Computed values

DFT (r2SCAN) run on IrRuO4 (P21/c) finished: unit cell volume = 115.7 Å³, number of atoms in the cell = 12, volume per atom = 9.641 Å³
hybrid DFT (HSE06) run on Co2PdAu6 (C2/m, no. 12) finished: conventional cell volume (18 atoms) = 294.4 Å³, volume per atom = 16.35 Å³